First-principles data

At the r2SCAN level, SnSi7 in R3, no. 146 (remark: without LO-TO splitting) shows a top optical phonon of 472 cm-1.

At the r2SCAN level, ScMgZrPd in P4mm shows a plasma frequency of 3.62 eV, a rms Fermi velocity of 3.22 ×10⁵ m/s, a resistivity times mean free path of 13.9 ×10⁻¹⁶ Ω m², a lowest plasma frequency of 3.51 eV, a highest plasma frequency of 3.83 eV and a resistivity times mean free path along best axis of 12.4 ×10⁻¹⁶ Ω m².

According to r2SCAN+rVV10, the Rh(110)/1L MoS2 contact has a unrelaxed work of separation of 1.994 J/m², a spacing of 2.123 Å and a work function of the contact of 4.477 eV.

At the r2SCAN level, V2Li2Se3S in P3m1, no. 156 shows a nearest neighbours (V–S) of 2.46 Å, a nearest neighbours (V–Se) of 2.54 Å, a nearest neighbours (Li–S) of 2.58 Å and a nearest neighbours (Li–Se) of 2.66 Å.

According to r2SCAN, Mo8WNb2 in C2/m, no. 12 has a reflectance (450 nm) of 59 %, a reflectance (550 nm) of 59 %, a reflectance (633 nm) of 61 % and a reflectance (650 nm) of 61 %.

At the PBEsol level, Ba2GaTaO6 in Fm-3m (remark: doubtful) shows a mean electron mass of 1.14 m_e.

At the r2SCAN with HSE06 band edges level, Li_Cd in Cd3As2O8 in P2_1/c, no. 14 (at (0.36, 0.69, 0.63) on a 4e lattice site) (remark: further charges may be stable) shows a zero phonon line (electron capture at charge 0) of 2.34 eV, a relaxation energy (electron capture at charge 0) of 1.63 eV, a mean phonon energy (electron capture at charge 0) of 50 meV, a lower bound on the Huang Rhys factor (electron capture at charge 0) of 32.6 and a classical barrier to nonradiative capture (electron capture at charge 0) of 0.08 eV.

According to rev-vdW-DF2, olivine-type Mg2GeSe4 has a lattice constant a of 13.509 Å, a lattice constant b of 7.859 Å and a lattice constant c of 6.361 Å.

At the LDA level, InBN2 in R3m (remark: doubtful) shows a mean electronic relative permittivity of 7.851 and a long-wavelength refractive index (mean over directions) of 2.802.

According to r2SCAN, RhMnBa2O6 in Fm-3m, no. 225 has a Curie temperature of 521 K, a mean field temperature of 603 K, a Curie Weiss temperature of 603 K and a magnon bandwidth of 86 meV.

According to r2SCAN, Na2LuF6 in P1 has an energy above hull of 44 meV/atom, a cohesive energy of 4.56 eV/atom and a density of 5.21 g/cm³.

According to r2SCAN, PdRh2Nb in P4/mmm, no. 123 has a bulk modulus of 254 GPa.

At the r2SCAN+U level, V5CuK4O15Cl in P4, no. 75 shows an energy of formation of -2.27 eV/atom.

According to r2SCAN, Al3Pd2 in I4/mmm, no. 139 has a mean Bader charge (Pd) of -2.12 e and a mean Bader charge (Al) of 1.41 e.

At the r2SCAN+rVV10 level, Zn2Ba3P4 in C2/m, no. 12 shows a bulk over shear modulus of 1.60, a longitudinal sound speed of 4.45 km/s, a transverse sound speed of 2.60 km/s, a mean sound speed of 2.88 km/s, a Debye temperature of 291 K and a minimum lattice thermal conductivity of 0.62 W/(m K).

According to r2SCAN, Bi5Sb2O12 in C2/m has a nearest neighbours (Sb–O) of 2.01 Å and a nearest neighbours (Bi–O) of 2.23 Å.

At the PBEsol level, PbZn2Ba2 in C2/c, no. 15 (remark: without LO-TO splitting) shows a top optical phonon of 148 cm-1.

According to r2SCAN+rVV10, the Ru(10-11)/1L ZrS3 contact (remark: the sheet didn't stay whole) has a unrelaxed work of separation of 4.198 J/m², a spacing of 1.719 Å, a work function of the contact of 5.022 eV and a change of vacuum level on adding the sheet of -0.228 eV.

At the r2SCAN level, La2Mg16Ag in R3m shows a mean Bader charge (La) of 1.16 e and a mean Bader charge (Ag) of -2.06 e.

At the r2SCAN level, BiZnAu4 in P4/mmm, no. 123 shows a reflectance (450 nm) of 67 %, a reflectance (550 nm) of 73 %, a reflectance (633 nm) of 79 % and a reflectance (650 nm) of 80 %.

At the r2SCAN level, MgNbB4 in Immm shows a nearest neighbours (B–B) of 1.76 Å, a nearest neighbours (Mg–B) of 2.45 Å and a nearest neighbours (Nb–B) of 2.46 Å.

At the r2SCAN+SOC level, electron carriers in HfGeTe in P4/nmm, no. 129 (remark: The undoped crystal's own electrons and holes change the coefficient by 10 μV/K or more up to 10²¹ per cm³ at 300 K, up to 10²¹ at 600 K and up to 10²¹ at 900 K, and the second set's often at heavier doping and lower temperature too. Those values, of which some even have their sign reversed, hang on the overlap, and on giving electrons and holes the same relaxation time. r2SCAN can close a real gap. HSE06 gives these bands no gap) shows a Seebeck coefficient at 300 K (doping 1e+21 per cm³) of 2 μV/K.

According to HSE06, Mo2O11P2 in Pnma, no. 62 has a calculated least direct gap of 4.31 eV and a calculated band gap with spin-orbit coupling of 4.22 eV.

According to r2SCAN+rVV10, a film of TaIr3(100) on W2B(001) has a work of separation of 7.03 J/m², a shortest distance across of 2.60 Å and a contact potential of -0.10 eV.

According to r2SCAN+rVV10, a film of La2BiO2(101) on Na2Te(110) (remark: this method failed a lab check: work of separation) has a work of separation of 0.625 J/m².

According to r2SCAN, PtTi2Si2 in P4/mbm, no. 127 has a volume of 14.7 Å³/atom.

At the r2SCAN+rVV10 level, ZnSr3ON2 in P4/mmm, no. 123 shows a shear modulus of 45 GPa and a Young's modulus of 114 GPa.

According to PBEsol, GaIn2AsSb2 in P-4m2, no. 115 (remark: without LO-TO splitting) has a top optical phonon of 215 cm-1.

According to r2SCAN with HSE06 band edges, interstitial Si in 4H-SiC in P63mc (remark: further charges may be stable) has a transition level above valence band (+4/+2) of 1.23 eV, a transition level below conduction band (+4/+2) of 1.91 eV, a transition level above valence band (+2/0) of 2.52 eV and a transition level below conduction band (+2/0) of 0.62 eV.

At the r2SCAN+rVV10 level, a film of LaBi(100) on CsCuO(010) shows a shortest distance across of 2.32 Å and an interface dipole of 3.33 eV.

According to HSE06+SOC, electron carriers in BaLiGe2 in Pnma, no. 62 has a Seebeck coefficient at 300 K (doping 1e+18 per cm³) of 1 μV/K, a Seebeck coefficient at 300 K (doping 1e+19 per cm³) of 1 μV/K, a Seebeck coefficient at 300 K (doping 1e+20 per cm³) of 1 μV/K and a Seebeck coefficient at 300 K (doping 1e+21 per cm³) of 3 μV/K.

According to r2SCAN with HSE06 band edges, La_Ca in K2NiF4-type Ca2SiO4 (remark: further charges may be stable) has a unpaired electrons (charge +1) of 0.00 and a unpaired electrons (charge 0) of 1.